MACE-MPA-0 (machine-learned potential) gives intermetallic Fe3Ni2 [C2/m] a unit cell volume of 116.3 Å³, a number of atoms in the cell of 10 and a volume per atom of 11.63 Å³. r²SCAN predicts that MgMn6Ge6 [Cmmm] has a unit cell volume of 392.1 Å³ and a number of formula units Z of 2. GGA-PBEsol gives platinum(II) sulfide [P6_3/mmc] a unit cell volume (Z = 2) of 64.73 Å³. GGA-PBEsol predicts that lithium strontium silver arsenide (LiSr2AgAs2) [P-6m2] has a unit cell volume (6 atoms) of 141.7 Å³.